Crystal	Space group	Functional	Formation energy [eV atom⁻¹]	experiment
InKO2	#194	PBEsol	-1.65	-
In3TlP4	#215	r2SCAN	-0.24	-
ZnCa2O3	#12	HSE06	-2.41	-
ScCu2YO4	#166	optB86b-vdW	-2.49	-
C11H11FN2O	#4	r2SCAN+rVV10	-0.18	-
MgNi8	#139	MACE-MPA-0 (machine-learned potential)	-0.02	-
W3Ge	#223	r2SCAN	0.18	-
KH2PO4	Fdd2	r2SCAN	-1.96	KH2PO4 (I-42d): formation enthalpy = -1568.3 kJ/mol, or -2.0318 eV/atom (298 K)